| formula | symmetry | case | method | remark | result | experiment |
|---|---|---|---|---|---|---|
| Ca-Pb compound Ca2Pb | Pnma, #62 | - | r²SCAN | - | electron Frohlich coupling 0.393; electron polaron binding 6.7 meV; electron polaron mass 0.29 m_e; hole Frohlich coupling 0.382; hole polaron binding 6.7 meV; hole polaron mass 0.20 m_e | - |
| Cu2CdO4 (copper cadmium oxide) | I4_1/a, #88 | at 300 K | r²SCAN | - | cubic forces at classical thermal displacements percent of harmonic 15; four phonon percent of heat carrying phonons scattering 6; tunnelling percent of conductivity 4 | - |
| Sc6RhCu5 | Cmmm | - | r²SCAN | - | permittivity at 633 nm (ε1) -3.6; permittivity at 633 nm (ε2) 7.3 | - |
| chalcopyrite ZnSiAs2 | - | Si antisite on the Zn site, in the growth that favours it most | r²SCAN with HSE06 band edges | - | formation energy with Fermi level at valence band top (charge +2) -0.09 eV; formation energy with Fermi level at valence band top (charge +1) 0.91 eV; formation energy with Fermi level at valence band top (charge 0) 2.18 eV; formation energy with Fermi level at valence band top (charge -1) 4.13 eV; formation energy with Fermi level at valence band top (charge -2) 5.83 eV | - |
| V2P3O12 | P-1, #2 | - | r²SCAN+U | - | mean Bader charge (V) 2.44 e; mean Bader charge (P) 3.91 e; mean Bader charge (O) -1.38 e | - |
| CdCl2-type CoCl2 | R-3m | - | rev-vdW-DF2 | in its own antiferromagnetic order | net magnetic moment 0.0 μB/atom | - |
| Heusler SnPd2Sc | - | - | r²SCAN | - | bulk modulus 137 GPa | - |
| Ca2Pd2Si (calcium palladium silicide) | Fdd2, #43 | - | r²SCAN | - | field gradient Vzz (Ca) -2.98 ×10²¹ V/m²; field gradient's asymmetry (Ca) 0.85; quadrupole coupling size (Ca) 2.94 MHz; highest NQR line (Ca) 0.581 MHz; field gradient Vzz (Pd) -13.2 ×10²¹ V/m²; field gradient's asymmetry (Pd) 0.83 | - |
| Fe4Co4PtNi | Amm2 | at 5 GPa | LDA | - | density of states within about 0.2 eV of the Fermi level 1.348 states/eV per atom; spin polarisation near the Fermi level -3.63 %; largest spin moment on one atom 2.519 μB | - |
| Yb3Si5 (ytterbium silicide) | P-62m, #189 | - | r²SCAN | - | elastic constant (C11) 101 GPa; elastic constant (C12) -14.2 GPa; elastic constant (C13) 43.1 GPa; elastic constant (C33) 130 GPa; elastic constant (C44) 67.5 GPa | - |
| Y2Si3 (yttrium silicide) | Cmcm, #63 | - | r²SCAN | - | wavelength (dip in reflectance) 390 nm; reflectance (dip in reflectance) 43 % | - |
| V-W-Ru compound V5W4Ru | - | (101) slab, about 9 Å thick ({510} on the underlying cubic axes) | LDA | - | work function 3.6 eV | - |
| C22H24CuN4O4 | P-1, #2 | - | r²SCAN+rVV10 | - | hole mass (at 2° from a) 17 m_e | - |
| Y-Fe-Ga compound Y4Fe4Ga | C2/m, #12 | - | r²SCAN | - | largest spin moment within a sphere 2.55 μB | - |
| Cs2GaVBr6 (cesium gallium vanadium bromide) | Fm-3m, #225 | - | r²SCAN+U+rVV10 | - | energy above hull 127 meV/atom; density 4.38 g/cm³ | - |
| BaCa3Se4 | P4/mmm | - | r²SCAN+rVV10 | - | volume 29 Å³/atom | - |
| GaCr4N3 | Cmcm | - | r²SCAN | - | nearest neighbours (Cr–N) 2.01 Å; nearest neighbours (Ga–Cr) 2.64 Å | - |
| Rb3Ag2HgCl9 | P-3m1 | - | r²SCAN+rVV10 | - | plasma frequency 2.19 eV; rms Fermi velocity 4.39 ×10⁵ m/s; resistivity times mean free path 49.4 ×10⁻¹⁶ Ω m²; lowest plasma frequency 2.11 eV; highest plasma frequency 2.23 eV; resistivity times mean free path along best axis 48.9 ×10⁻¹⁶ Ω m² | - |
| ordered Cd0.5Zn0.5In2O4 | R3m, #160 | - | r²SCAN | - | calculated band gap 1.0 eV | - |
| Mg6CrNiO8 (magnesium chromium nickel oxide) | P4/mmm, #123 | neutral Mg vacancy (site 1 of 3), 32-atom cell | r²SCAN | - | mean outward shift of the defect site's first shell of neighbours 0.122 Å; largest shift of a host atom 0.150 Å | - |
| Mo2C (molybdenum carbide) | Pnma, #62 | - | LDA | doubtful: it includes the strain energy of another functional's geometry | formation energy -0.2 eV/atom | Mo2C (β, hexagonal, P63/mmc): formation enthalpy -46 kJ/mol (298 K) |
| SnSrTeSe | Pmm2, #25 | - | r²SCAN+rVV10 | - | electrons per atom (filled shells, Sn 5s) 1.9; band centre from the valence band top (filled shells, Sn 5s) -6.12 eV; electrons per atom (filled shells, Sn 5p) 1.9; electrons per atom (filled shells, Te 5s) 1.8; band centre from the valence band top (filled shells, Te 5s) -11.05 eV; electrons per atom (filled shells, Te 5p) 5.0 | - |
| Mg-Ag-Ga compound Mg4AgGa2 | Cmmm, #65 | - | r²SCAN | - | electrons per atom (filled shells, Ag 4d) 9.8; band centre from the Fermi level (filled shells, Ag 4d) -5.56 eV; electrons per atom (filled shells, Ga 4s) 1.7; band centre from the Fermi level (filled shells, Ga 4s) -6.34 eV; electrons per atom (filled shells, Ga 4p) 3.3; band centre from the Fermi level (filled shells, Ga 4p) -2.68 eV | - |
| BeTe | P42/mnm | -2% uniaxial strain along [110] | r²SCAN+D4 | - | energy relative to the unstrained cell 1.654 meV/atom; uniaxial stress, positive in tension -1.102 GPa | - |